DFT results

## calcium cadmium oxide CaCd₃O₄ (#221)
LAK results
remark: doubtful: it includes the strain energy of another functional's geometry
energy of mixing ΔE_mix (reference states: CdO and CaO, both in space group Fm3̄m): -12.05 meV/atom